DFT results

Within PBEsol+DMFT, ScTaRu (Pmmm, No. 47) is found to have an electronic specific heat coefficient Cel/T of 7.467 mJ/(mol K²).
TaNi4Al3 (P4/mmm) was studied in PBEsol+DMFT, where its electronic specific heat coefficient Cel/T equals 14.104 mJ/(mol K²).
Cd2LaRh (Cmcm, No. 63) (+3% axial strain along [010] at fixed cross-section) was studied in PBEsol+DMFT, where its electronic specific heat coefficient Cel/T equals 5.880 mJ/(mol K²).
Within PBEsol+DMFT, SnV2S5Te (P3m1, No. 156) is found to have an electronic specific heat coefficient Cel/T of 41.868 mJ/(mol K²).
Ti2NbTe4 (C2/m, No. 12) was studied in PBEsol+DMFT, where its electronic specific heat coefficient Cel/T equals 31.199 mJ/(mol K²).
Within PBEsol+DMFT, VW (Fd-3m, No. 227) is found to have an electronic specific heat coefficient Cel/T of 5.666 mJ/(mol K²).
Within PBEsol+DMFT, HfV2N3 (P21/m, No. 11) (with the lattice vectors of HfTi2N3) is found to have an electronic specific heat coefficient Cel/T of 15.480 mJ/(mol K²).
PdNiIn3 (P3m1, No. 156) was studied in PBEsol+DMFT, where its electronic specific heat coefficient Cel/T equals 4.105 mJ/(mol K²).
ZrVCu2Ga4 (P4mm, No. 99) was studied in PBEsol+DMFT, where its electronic specific heat coefficient Cel/T equals 14.776 mJ/(mol K²).
Within PBEsol+DMFT, Co2NiAl (I-4m2, No. 119) is found to have an electronic specific heat coefficient Cel/T of 65.32 mJ/(mol K²).
Within PBEsol+DMFT, Mg2AuRh (Fm-3m) (on the lattice of Mg2AuAg) is found to have an electronic specific heat coefficient Cel/T of 5.964 mJ/(mol K²).
Within PBEsol+DMFT, Ni (Pm-3n, No. 223) is found to have an electronic specific heat coefficient Cel/T of 21.54 mJ/(mol K²). In experiments on Ni (Fm-3m), the Sommerfeld coefficient is 7.02 mJ/(mol K²) (low temperature, low-temperature heat capacity).